Sc₄Ge₂C (space group I4/mmm) by r2SCAN meta-GGA -> elastic stiffness C11 228 GPa, elastic stiffness C12 24.2 GPa, elastic stiffness C13 40.2 GPa, elastic stiffness C33 211 GPa, elastic stiffness C44 51.4 GPa, elastic stiffness C66 64.4 GPa
Mg₄Rh₃ (space group I4/mmm) by r2SCAN meta-GGA -> elastic stiffness C11 172 GPa, elastic stiffness C12 73.1 GPa, elastic stiffness C13 68.9 GPa, elastic stiffness C33 98.9 GPa, elastic stiffness C44 67.0 GPa, elastic stiffness C66 71.2 GPa